Benchmark for TaSi2 (P6222)

Heat capacity at 300 K: calculated: a learned potential, quasi-harmonic to first order, at constant pressure, on a structure that the potential relaxed and DFT didn't 66 J/(K mol TaSi2) | lab: 15.624 cal/(mol K) (heat capacity, 298 K); 65.34 J/(mol K) (heat capacity, 298.15 K)
Thermal expansion at 300 K: calculated: a learned potential, quasi-harmonic to first order, on a structure that the potential relaxed and DFT didn't 7 10⁻⁶/K | lab: 8.9 10⁻⁶/K (293 to 1273 K)